a fit to the RPA's screening (on r2SCAN's bands) run on Be2SnGeP4 (I-4) finished: inverse screening length = 1.26 Å⁻¹
a fit to the RPA's screening (on r2SCAN's bands) run on tetragonal Ga₂GeS (I4̄2d, #122) finished: inverse screening length = 1.20 Å⁻¹
a fit to the RPA's screening (on r2SCAN's bands) run on cubic CsAg (Fm3̄m, #225) finished: inverse screening length = 0.95 Å⁻¹
a fit to the RPA's screening (on r2SCAN's bands) run on triclinic Bi₃SbO₇ (P1̄, #2) finished: inverse screening length = 1.33 Å⁻¹
a fit to the RPA's screening (on r2SCAN's bands) run on monoclinic NaGeTaO₅ (C2/c, #15) finished: inverse screening length = 1.33 Å⁻¹
a fit to the RPA's screening (on r2SCAN's bands) run on hexagonal CaGa₂P₂ (P6₃/mmc, #194) finished: inverse screening length = 1.24 Å⁻¹
a fit to the RPA's screening (on r2SCAN's bands) run on cubic MgO (Fm3̄m, #225) finished: inverse screening length = 1.45 Å⁻¹
a fit to the RPA's screening (on r2SCAN's bands) run on monoclinic TiGe₂O₆ (C2/c, #15) finished: inverse screening length = 1.34 Å⁻¹